DFT (PBEsol) run on Na2BaSnBr6 (R3) finished: unit-cell volume (hexagonal axes, Z = 3) = 1009 Å³
DFT (r2SCAN) run on Ra3BaAs2 (P-3m1, trigonal) finished: unit-cell volume = 691.3 Å³, number of atoms in the cell = 12
r2SCAN+SOC run on RuRh2Pt (I4/mmm, tetragonal) finished: unit-cell volume = 112.2 Å³, number of atoms in the cell = 8, volume per atom = 14.02 Å³
DFT (r2SCAN) run on Zr3VFe4 (P4/mmm, tetragonal) finished: unit-cell volume = 126.2 Å³, number of atoms in the cell = 8
DFT (PBEsol) run on Ti2Pd2Zn2InAl (P-4m2, tetragonal) finished: unit-cell volume = 122.8 Å³, number of formula units Z = 1, volume per atom = 15.35 Å³
PET-OMat-S (machine-learned potential) run on AuIn (P4/mmm) finished: unit-cell volume (2 atoms) = 42.87 Å³
DFT (PBEsol) run on Rb2PbZnF6 (Fm-3m) finished: unit-cell volume = 694.1 Å³, number of atoms in the cell = 40
MACE-MPA-0 (machine-learned potential) run on Y2Pt2BiSb (R3m, rhombohedral) finished: unit-cell volume (hexagonal axes, 18 atoms) = 444.3 Å³
DFT (LDA) run on Li3PTe4 (P-43m, cubic) finished: unit-cell volume (8 atoms) = 281.5 Å³
revTPSS run on CdSb-type zinc monoarsenide finished: unit-cell volume (Z = 8) = 305.3 Å³, volume per atom = 19.08 Å³
DFT (PBEsol) run on ScHf2P (Cmcm) finished: unit-cell volume (16 atoms) = 303.0 Å³
DFT (LDA) run on MgHg2ZnTe4 (R3m) finished: unit-cell volume (hexagonal axes, 24 atoms) = 760.4 Å³, volume per atom = 31.68 Å³
r2SCAN+rVV10 run on Y4Se3S (R-3m) finished: unit-cell volume (hexagonal axes) = 552.5 Å³, number of formula units Z = 3
hybrid DFT (HSE06) run on Cu3CdNi4V16O48 (C2, monoclinic) finished: unit-cell volume = 1934 Å³, number of formula units Z = 2
MS0 run on BaPtS6 (P-1, triclinic) finished: unit-cell volume (8 atoms) = 242.5 Å³
hybrid DFT (HSE06) run on Ta2Sn (P6_3/mmc, hexagonal) finished: unit-cell volume = 112.9 Å³, number of atoms in the cell = 6